crystal, symmetry, functional, remark, net magnetization [μ_B/atom]
K2Be(CN2)2, I-4, DFT-r2SCAN, -, 0.00
LiGaSi2N4, Pc, DFT-r2SCAN, -, 0.00
MnBr2 (manganese(II) bromide), #122, r²SCAN+U+rVV10, -, 0.00
LaPdGa, Pnma, DFT-r2SCAN, -, 0.00
B4ReTc, #187, DFT-r2SCAN, -, 0.00
ScAlCO, R-3m, DFT-PBEsol, -, 0.00
Zn(IO3)2 (zinc iodate), #143, r²SCAN+rVV10, -, 0.00
AlInMgPd4, #123, DFT-r2SCAN, -, 0.00
Cs4NaI3, Pm-3m, DFT-r2SCAN, -, 0.00
BaSiZn, #194, DFT-r2SCAN, -, 0.00
CaMnO5Sr3, #12, r²SCAN+U, the magnetic order is undecided, 0.00
Na2MnF5, P4/mcc, r²SCAN+U, -, 0.00